First-principles data

formula	space group	system	method	remark	result	experiment
ordered Hg0.5Cd0.5S	R3m	on the lattice of HgZnS2	PBEsol+D3(BJ)	-	hole effective mass (harmonic mean over directions) 0.132 mₑ	-
Sn5Ge3O8	P4mm	-	r2SCAN+rVV10	-	hole effective mass (harmonic mean over directions) 2.796 mₑ	-
La2GeBr2	P-3m1	+3.38% shear strain between [1-100] and [11-20]	HLE16	doubtful	hole effective mass (harmonic mean over directions) 2.781 mₑ	-
C11H15AgCl2N2O2	P1	-	r2SCAN+D3(BJ)-ATM	-	hole effective mass (harmonic mean over directions) 3.594 mₑ	-
Al5Ga2P6As	R3m	-	DFT (r2SCAN)	-	hole effective mass (harmonic mean over directions) 0.397 mₑ	-
chalcopyrite ZnSiP2	-	+1.6% biaxial strain in the (001) plane, other dimensions held	DFT (r2SCAN)	-	hole effective mass (harmonic mean over directions) 0.284 mₑ; strain energy E_s 6.151 meV/atom; half-trace of the in-plane stress tensor (compression negative) 3.144 GPa	unstrained ZnSiP2 (I-42d): hole mass = 0.4 m_e
Pb2CdSTe2	P-3m1	-	DFT (r2SCAN)	-	hole effective mass (harmonic mean over directions) 0.624 mₑ	-
LuWN3	R3c	-	DFT (r2SCAN)	doubtful	hole effective mass (harmonic mean over directions) 0.965 mₑ	-